Computed values

With r2SCAN+rVV10, we obtain for LiBaLuSe3 (space group Cmcm) an electron mass (along a) of 0.28 m_e, an electron mass (along b) of 0.55 m_e and an electron mass (along c) of 0.77 m_e.

Calculations on VCsIO6 (space group P312, no. 149) with DFT-r2SCAN yield an electron mass (in the ab plane) of 4.3 m_e.

Calculations on Sr2P4O12·6H2O (space group P-1, no. 2) with DFT-r2SCAN yield an electron mass (at 24° from the normal to the ac plane) of 0.51 m_e, an electron mass (at 12° from [01−1]) of 0.52 m_e and an electron mass (at 15° from a) of 0.53 m_e.

Calculations on La3O2F5 (space group Pnma, no. 62) with DFT-r2SCAN yield an electron mass (along a) of 24 m_e.

Calculations on huntite-type lanthanum scandium borate with DFT-r2SCAN yield an electron mass (in the ab plane) of 5.0 m_e and an electron mass (along c) of 8.7 m_e.

With DFT-r2SCAN, we obtain for Cu2TmGdO4 (space group P-3m1, no. 164) an electron mass (in the ab plane) of 0.92 m_e and an electron mass (along c) of 1.8 m_e.

Calculations on VHgTlO5 (space group C2/c, no. 15) with DFT-r2SCAN yield an electron mass (along b) of 0.68 m_e, an electron mass (along c) of 0.80 m_e and an electron mass (normal to the bc plane) of 1.2 m_e.

With r2SCAN+rVV10, we obtain for CuBrCl (space group Cm) an electron mass (along b) of 3.6 m_e and an electron mass (along c) of 3.9 m_e.

With r2SCAN+rVV10, we obtain for ErNa2SbTe4 (space group P2/m, no. 10) an electron mass (along b) of 0.14 m_e, an electron mass (at 3° from a) of 0.28 m_e and an electron mass (at 3° from the normal to the ab plane) of 0.45 m_e.

Calculations on Na2Pb3S4 (space group C2/m) with r2SCAN+rVV10 yield an electron mass (at 19° from the normal to the bc plane) of 0.20 m_e, an electron mass (at 19° from c) of 1.5 m_e and an electron mass (along b) of 3.5 m_e.

Calculations on IrBa2O4 (space group P2_1/c, no. 14) with DFT-r2SCAN yield an electron mass (along b) of 41 m_e and an electron mass (normal to the ab plane) of 44 m_e.

Calculations on ScAgS2 (space group C2/m, no. 12) with DFT-r2SCAN yield an electron mass (at 23° from the normal to the ab plane) of 0.53 m_e, an electron mass (along b) of 0.76 m_e and an electron mass (along [10−1]) of 1.0 m_e.

With r2SCAN+rVV10, we obtain for Na4Ho3YSe8 (space group R-3m) an electron mass (in the ab plane) of 0.47 m_e and an electron mass (along c) of 0.69 m_e.

With r2SCAN+rVV10, we obtain for K3PuBr7 (space group Cm) an electron mass (along [101]) of 8.7 m_e and an electron mass (at 11° from [10−1]) of 37 m_e.

With r2SCAN+rVV10, we obtain for KBBr3 (space group P2_1/c, no. 14) an electron mass (normal to the ab plane) of 0.79 m_e, an electron mass (along b) of 0.86 m_e and an electron mass (along a) of 1.2 m_e.

With DFT-r2SCAN, we obtain for Tb2SiO4Se (space group Pbcm, no. 57) an electron mass (along a) of 1.2 m_e, an electron mass (along c) of 1.4 m_e and an electron mass (along b) of 2.1 m_e.

Calculations on Ca6As2PBr3 (space group C2/m, no. 12) with r2SCAN+rVV10 yield an electron mass (at 3° from a) of 0.45 m_e, an electron mass (along b) of 0.46 m_e and an electron mass (at 3° from the normal to the ab plane) of 0.49 m_e.

With DFT-r2SCAN, we obtain for NaLi2Cl3 (space group I4/mmm) an electron mass (in the ab plane) of 0.45 m_e and an electron mass (along c) of 0.47 m_e.

With r2SCAN+rVV10, we obtain for KLaS4 (space group P4/nbm) an electron mass (in the ab plane) of 0.48 m_e and an electron mass (along c) of 6.9 m_e.

Calculations on IrFe2Br8 (space group Cm, no. 8) with r2SCAN+U+rVV10 yield an electron mass (along b) of 29 m_e.

Calculations on Ca3Mg2FeC6O18 (space group P-1, no. 2) with r2SCAN+U yield an electron mass (at 3° from [110]) of 6.9 m_e and an electron mass (at 11° from [1−10]) of 29 m_e.

With r2SCAN+rVV10, we obtain for C15H12N2O (space group P-1) an electron mass (along a) of 1.7 m_e.

With DFT-r2SCAN, we obtain for AlScCaSiO6 (space group P2_1/c, no. 14) an electron mass (along a) of 2.4 m_e, an electron mass (along b) of 7.3 m_e and an electron mass (normal to the ab plane) of 8.3 m_e.

Calculations on AlCuBa2F9 (space group P2_1, no. 4) with DFT-r2SCAN yield an electron mass (along a) of 3.7 m_e.